With r2SCAN meta-GGA, we obtain for KCrSe₂O₈ in C2/m, No. 12 a first-neighbor distance r(Se–O) of 1.61 Å, a first-neighbor distance r(Cr–O) of 1.95 Å and a first-neighbor distance r(K–O) of 2.81 Å.
With r2SCAN meta-GGA, we obtain for La₂As₄O₉ in P-1, No. 2 a first-neighbor distance r(As–O) of 1.72 Å and a first-neighbor distance r(La–O) of 2.40 Å.
With r2SCAN meta-GGA, we obtain for WTaSc₂C₄ in P2/m, No. 10 a first-neighbor distance r(W–C) of 2.18 Å, a first-neighbor distance r(Ta–C) of 2.21 Å and a first-neighbor distance r(Sc–C) of 2.29 Å.
Calculations on Fe4CoB2P in I4/mcm with r2SCAN meta-GGA yield a B–B nearest-neighbor distance of 1.84 Å, a first-neighbor distance r(Co–B) of 2.15 Å, a first-neighbor distance r(Fe–B) of 2.15 Å and a first-neighbor distance r(Fe–P) of 2.31 Å.
With r2SCAN+rVV10, we obtain for NpCu₂Cs₂Se₄ in C2/m, No. 12 a first-neighbor distance r(Cu–Se) of 2.44 Å, a first-neighbor distance r(Np–Se) of 2.81 Å and a first-neighbor distance r(Cs–Se) of 3.52 Å.
With r2SCAN meta-GGA, we obtain for cubic antiperovskite Na₃OI a first-neighbor distance r(Na–O) of 2.33 Å and a first-neighbor distance r(Na–I) of 3.30 Å.
Calculations on Pd₈V₂Zr in C2/m, No. 12 with r2SCAN meta-GGA yield a first-neighbor distance r(V–Pd) of 2.66 Å and a first-neighbor distance r(Zr–Pd) of 2.77 Å.
With r2SCAN meta-GGA, we obtain for AuAs2 in Pnnm an As–As nearest-neighbor distance of 2.45 Å and a first-neighbor distance r(Au–As) of 2.59 Å.
With r2SCAN+rVV10, we obtain for Bi₃La₈Te₄Se in R-3m, No. 166 a first-neighbor distance r(La–Se) of 3.14 Å, a first-neighbor distance r(La–Bi) of 3.24 Å and a first-neighbor distance r(La–Te) of 3.24 Å.
Calculations on Ni6Cu5Si in Cmmm with r2SCAN meta-GGA yield a first-neighbor distance r(Ni–Si) of 2.33 Å and a first-neighbor distance r(Ni–Cu) of 2.37 Å.
With r2SCAN+rVV10, we obtain for C2H8Br2N2Zn in Ima2 a first-neighbor distance r(N–H) of 1.02 Å, a first-neighbor distance r(H–C) of 1.09 Å, a first-neighbor distance r(N–Zn) of 2.04 Å and a first-neighbor distance r(Zn–Br) of 2.38 Å.
With r2SCAN meta-GGA, we obtain for InNiZr in P-62m, No. 189 a first-neighbor distance r(Ni–In) of 2.59 Å and a first-neighbor distance r(Zr–Ni) of 2.82 Å.